First-principles data

Q: What does r2SCAN give for YScHg [P2₁/m, #11]?
A: The unit cell volume (Z = 6) is 457.2 Å³.

Task: estimate the HSEsol result for Pb3Se2Br2 [C2/m].
Answer: unit cell volume 477.4 Å³ and number of atoms in the cell 14

Task: estimate the PBEsol result for WSi [Cmmm, #65].
Answer: unit cell volume (4 atoms) 56.99 Å³ and volume per atom 14.25 Å³

Task: estimate the r²SCAN+rVV10 result for Co2ZnGa4Ge [P42/m].
Answer: unit cell volume 240.2 Å³ and number of formula units Z 2

Q: What does PET-OMAD-S (machine-learned potential) give for Mg₂Cd₃S₅ [Imm2, #44]?
A: The unit cell volume is 476.4 Å³ and the number of formula units Z is 2.

Q: What does PET-MAD-S 1.6 (machine-learned potential) give for Ti₃TaNb₂GeSi₂ [Amm2, #38]?
A: The unit cell volume is 287.9 Å³, the number of atoms in the cell is 18 and the volume per atom is 15.99 Å³.

Q: What does MACE-MPA-0 (machine-learned potential) give for BaPbZr₂O₆ [P4/mmm, #123]?
A: The unit cell volume is 151.7 Å³ and the number of atoms in the cell is 10.

Q: What does r²SCAN+U give for Eu2VO4 [C2/m]?
A: The unit cell volume is 180.7 Å³ and the number of formula units Z is 2.

Q: What does LAK give for Ba2PtH4 [I4/mmm]?
A: The unit cell volume (14 atoms) is 257.8 Å³.

Task: estimate the PBEsol result for RhSiS [P2₁/c, #14].
Answer: unit cell volume 182.9 Å³ and number of formula units Z 4

Task: estimate the HSEsol result for Ge₂Pb₇C [R3m, #160].
Answer: unit cell volume (hexagonal axes, Z = 3) 944.9 Å³

Task: estimate the PBEsol result for NbIrAl₂ [I4̄m2, #119].
Answer: unit cell volume 120.9 Å³ and number of atoms in the cell 8

Q: What does PET-MAD-S 1.6 (machine-learned potential) give for Mg2CdZn2Se5 [I-4m2]?
A: The unit cell volume (20 atoms) is 505.4 Å³ and the volume per atom is 25.27 Å³.

Task: estimate the r2SCAN result for Mg2AgGa2 [C2/m].
Answer: unit cell volume 376.8 Å³ and number of atoms in the cell 20

Task: estimate the PBEsol result for LaMnRuSi2 [I-4m2].
Answer: unit cell volume 170.4 Å³, number of atoms in the cell 10 and volume per atom 17.04 Å³

Q: What does r2SCAN give for W₂CuAl₄Si [P4̄m2, #115]?
A: The unit cell volume (Z = 1) is 112.8 Å³.

Task: estimate the r2SCAN result for Na₅Ti₂F₁₃ [C2/m, #12].
Answer: unit cell volume (Z = 2) 485.6 Å³ and volume per atom 12.14 Å³

Task: estimate the r²SCAN+D4 result for IrTeBr [Pmmn].
Answer: unit cell volume 153.8 Å³ and number of atoms in the cell 6

Task: estimate the r2SCAN result for La₃ScS [Pm3̄m, #221].
Answer: unit cell volume 173.5 Å³, number of formula units Z 1 and volume per atom 34.71 Å³

Q: What does r2SCAN give for CeNi₂Al [P6₃/mmc, #194]?
A: The unit cell volume (8 atoms) is 133.6 Å³.

Task: estimate the MACE-MPA-0 (machine-learned potential) result for LiFePb₂O₆ [R3, #146].
Answer: unit cell volume (hexagonal axes, 30 atoms) 381.1 Å³ and volume per atom 12.70 Å³

Task: estimate the PBEsol result for AuIn₅ [P4/mmm, #123].
Answer: unit cell volume 142.3 Å³ and number of atoms in the cell 6

Q: What does GFN1-xTB (tight binding) give for Pd₈Te [I4/mmm, #139]?
A: The unit cell volume is 282.6 Å³ and the number of formula units Z is 2.

Task: estimate the PBEsol result for Li₂BiIO₆ [Fm3̄m, #225].
Answer: unit cell volume 562.5 Å³, number of formula units Z 4 and volume per atom 14.06 Å³

Task: estimate the MACE-MPA-0 (machine-learned potential) result for Ta₂Nb₃VC₆ [P3m1, #156].
Answer: unit cell volume (Z = 1) 131.6 Å³ and volume per atom 10.97 Å³

Q: What does r2SCAN give for Fe₃Pd₅ [Cmmm, #65]?
A: The unit cell volume is 225.1 Å³ and the number of formula units Z is 2.

Q: What does r2SCAN give for Ta₃W₄Ti [Pmm2, #25]?
A: The unit cell volume (Z = 1) is 135.7 Å³.

Task: estimate the PBEsol result for SrCaZr₂O₆ [Pmn2₁, #31].
Answer: unit cell volume 264.9 Å³ and number of formula units Z 2

Task: estimate the r2SCAN result for zircon-type ScPO4 [I41/amd].
Answer: unit cell volume 251.8 Å³ and number of atoms in the cell 24

Task: estimate the r²SCAN+U+rVV10 result for CaFe2Cl8 [C2/c].
Answer: unit cell volume (44 atoms) 1203 Å³ and volume per atom 27.34 Å³

Q: What does r2SCAN give for Y₂Pt₂Au [P4/mbm, #127]?
A: The unit cell volume is 212.2 Å³ and the number of atoms in the cell is 10.

Q: What does GFN1-xTB (tight binding) give for C₃Si₅ [R3m, #160]?
A: The unit cell volume (hexagonal axes, 24 atoms) is 327.1 Å³ and the volume per atom is 13.63 Å³.